First-principles data

1. FeLiO₈Se₂ in C2/m, No. 12: r²SCAN+U elastic constant (C11) 98.4 GPa, elastic constant (C12) 44.6 GPa, elastic constant (C13) 15.6 GPa, elastic constant (C22) 190 GPa, elastic constant (C23) 20.9 GPa, elastic constant (C33) 47.2 GPa